Q: What does HSE give for a substitutional potassium impurity at the barium site (K_Ba) in Cu2BaGeSe4 (P3121)?
A: The ε(0/-1) − Ev is 0.06 eV and the Ec − ε(0/-1) is 1.61 eV.

Q: What does r²SCAN with HSE06 band edges give for a substitutional fluorine impurity at the oxygen site (F_O) in titanite-type TaAlCaO5 (4e (0, 0.07, 0.25)) (remark: further charges may be stable)?
A: The ε(+1/0) − Ev is 4.72 eV and the Ec − ε(+1/0) is 0.82 eV.

Task: estimate the HSE result for a sulfur antisite on the indium site (S_In) in In5AgS8 (F-43m) (16e (0.63, 0.63, 0.63)) (remark: further charges may be stable).
Answer: ε(+1/0) − Ev 0.94 eV and Ec − ε(+1/0) 0.01 eV

Q: What does DD-RSH-CAM give for As on In's site in InAl3As4 (P-43m)?
A: The ε(+2/+1) − Ev is 0.81 eV, the Ec − ε(+2/+1) is 1.48 eV, the ε(+1/0) − Ev is 1.23 eV, the Ec − ε(+1/0) is 1.06 eV, the ε(0/-1) − Ev is 2.24 eV and the Ec − ε(0/-1) is 0.05 eV.

Task: estimate the HSE result for a vacant lanthanum site (Va_La) in CuLaS2 (P21/c).
Answer: ε(-1/-2) − Ev 0.60 eV, Ec − ε(-1/-2) 1.60 eV, ε(-2/-3) − Ev 0.64 eV and Ec − ε(-2/-3) 1.55 eV

Task: estimate the HSE result for a substitutional selenium impurity at the indium site (Se_In) in amorphous indium-gallium-zinc-oxygen (14.3 at.% In, 14.3 at.% Ga, 14.3 at.% Zn and 57.1 at.% O) (site-to-site average) (remark: this method failed its lab check; a learned potential made the glass; often metastable).
Answer: ε(+1/0) − Ev 3.32 eV and Ec − ε(+1/0) -0.63 eV

Task: estimate the HSE result for a vacant lanthanum site (Va_La) in lanthanum dititanate (P21) (at (0.23, 0.59, 0.4), Wyckoff 2a) (remark: further charges may be stable).
Answer: ε(-1/-3) − Ev 1.33 eV and Ec − ε(-1/-3) 3.23 eV

Q: What does PBE0 give for the nitrogen–carbon complex (N_O–C_O) in low quartz (silica) (remark: C_O–N_O(+3) may not be converged; the host may rearrange around C_O–N_O(+3))?
A: The ε(+3/+1) − Ev is 1.51 eV.

Q: What does r²SCAN+rVV10 with HSE06 band edges give for a substitutional arsenic impurity at the sulfur site (As_S) in antimony thiophosphate (P-1) (Wyckoff site 2i, x = 0.2, y = 0.87, z = 0.75)?
A: The ε(+1/0) − Ev is 1.02 eV, the Ec − ε(+1/0) is 1.72 eV, the ε(0/-1) − Ev is 1.04 eV and the Ec − ε(0/-1) is 1.71 eV.

Task: estimate the HSE result for a vacant oxygen site (Va_O) in β-antimony tetroxide (C2/c) (crystallographic site 8f, atomic coordinates (0.19, 0.45, 0.68)).
Answer: ε(+2/0) − Ev 1.73 eV, Ec − ε(+2/0) 1.78 eV, ε(0/-1) − Ev 2.45 eV, Ec − ε(0/-1) 1.06 eV, ε(-1/-2) − Ev 2.49 eV and Ec − ε(-1/-2) 1.02 eV

Task: estimate the r²SCAN with HSE06 band edges result for a vacant phosphorus site (Va_P) in MgSiAsP (I212121) (remark: further charges may be stable).
Answer: ε(+3/+1) − Ev 0.24 eV, Ec − ε(+3/+1) 1.65 eV, ε(+1/0) − Ev 0.85 eV, Ec − ε(+1/0) 1.04 eV, ε(0/-1) − Ev 1.11 eV and Ec − ε(0/-1) 0.78 eV

Task: estimate the DD-RSH-CAM result for an oxygen antisite on the carbon site (O_C) in aluminum tetraoxycarbide (Cmc21) (remark: further charges may be stable).
Answer: ε(+2/0) − Ev 3.99 eV, Ec − ε(+2/0) 2.73 eV, ε(0/-1) − Ev 6.03 eV and Ec − ε(0/-1) 0.69 eV

Q: What does DD-RSH-CAM give for interstitial La in tetragonal LaOF (P4/nmm)?
A: The ε(+3/+2) − Ev is 4.64 eV and the Ec − ε(+3/+2) is 3.42 eV.

Task: estimate the r²SCAN result for the hydrogen–nitrogen complex (H_i–N_B) in h-boron nitride (remark: the host may rearrange around N_B–H_i(-1)).
Answer: ε(0/-1) − Ev 3.41 eV and ε(-1/-2) − Ev 3.95 eV

Task: estimate the r²SCAN with HSE06 band edges result for a substitutional magnesium impurity at the gallium site (Mg_Ga) in luzonite AlGa3As4.
Answer: ε(0/-1) − Ev 0.04 eV and Ec − ε(0/-1) 1.62 eV

Q: What does DD-RSH-CAM give for a vacant zinc site (Va_Zn) in In2ZnTe3Se (P1) (remark: further charges may be stable)?
A: The ε(-1/-2) − Ev is 0.95 eV and the Ec − ε(-1/-2) is 0.95 eV.

Task: estimate the r²SCAN with HSE06 band edges result for hydrogen at an interstitial site (H_i) in strontium orthostannate (Cmce).
Answer: ε(+1/-1) − Ev 3.66 eV and Ec − ε(+1/-1) 0.95 eV

Q: What does HSE give for a substitutional nitrogen impurity at the oxygen site (N_O) in In2Ca3Si3O12 (Ia-3d)?
A: The ε(+2/+1) − Ev is 1.28 eV, the Ec − ε(+2/+1) is 4.38 eV, the ε(+1/0) − Ev is 2.14 eV, the Ec − ε(+1/0) is 3.53 eV, the ε(0/-1) − Ev is 2.91 eV and the Ec − ε(0/-1) is 2.75 eV.

Q: What does DD-RSH-CAM give for hydrogen at an interstitial site (H_i) in In2AsP (I-42d)?
A: The ε(+1/0) − Ev is 0.97 eV and the Ec − ε(+1/0) is 0.00 eV.

Task: estimate the r²SCAN with HSE06 band edges result for a zirconium interstitial (Zr_i) in antipolar orthorhombic zirconia (remark: further charges may be stable).
Answer: ε(+2/+1) − Ev 3.80 eV, Ec − ε(+2/+1) 1.58 eV, ε(+1/0) − Ev 3.93 eV and Ec − ε(+1/0) 1.45 eV

Task: estimate the r²SCAN with HSE06 band edges result for Mg on Al's site in CaAl4S7 (Pmn21) (site 4b at 0.25 0.84 0.73).
Answer: ε(0/-1) − Ev 1.29 eV and Ec − ε(0/-1) 3.23 eV

Task: estimate the DD-RSH-CAM result for F vacancy in C7H10Al3FNO12P3 (P-1) (remark: further charges may be stable).
Answer: ε(+1/0) − Ev 6.01 eV and Ec − ε(+1/0) 1.50 eV

Q: What does HSE give for a substitutional nitrogen impurity at the sulfur site (N_S) in Cd4OS3 (Pmn21) (4b site (0.25, 0.33, 0.11))?
A: The ε(0/-1) − Ev is 0.90 eV and the Ec − ε(0/-1) is 0.87 eV.

Q: What does HSE give for F on O's site in Ca4Nb2O9 (P21/c) (site 4e at 0.17 0.17 0.55) (remark: further charges may be stable)?
A: The ε(+1/0) − Ev is 4.47 eV and the Ec − ε(+1/0) is 0.48 eV.